First-principles data

r²SCAN+U run on tetragonal tripotassium hexafluoronickelate [P4/m] finished: energy of formation = -2.63 eV/atom
DFT (r2SCAN) run on Th2AlH4 [I4/m] finished: energy of formation = -0.51 eV/atom
hybrid DFT (HSE06) run on tetragonal CdKI [P4/nmm] finished: energy of formation = -0.74 eV/atom
r²SCAN+rVV10 run on tetragonal InRbS2 [I4/mcm] finished: energy of formation = -1.15 eV/atom
DFT (r2SCAN) run on orthorhombic TiTl2O3 [Cmcm] finished: energy of formation = -2.00 eV/atom
DFT (r2SCAN) run on trigonal Cu2BaNaSb2 [P-3m1] finished: energy of formation = -0.53 eV/atom
SevenNet-l3i5+D3(BJ) (machine-learned potential) run on rhombohedral Ti2CaBaO6 [R3m] finished: energy of formation = -3.16 eV/atom
DFT (r2SCAN) run on trigonal Th3AcN5 [P3m1] finished: energy of formation = -1.68 eV/atom
r²SCAN+D4 run on GeNCl [Pca21] finished: energy of formation = -0.61 eV/atom
DFT (r2SCAN) run on tetragonal Os2LaSi2 [I4/mmm] finished: energy of formation = -0.76 eV/atom
DFT-PBEsol run on rhombohedral TiKO2 [R-3m] finished: energy of formation = -2.42 eV/atom
RPBE run on ZrWMo2N4 [P-3m1] (remark: doubtful: it includes the strain energy of another functional's geometry) finished: energy of formation = -0.38 eV/atom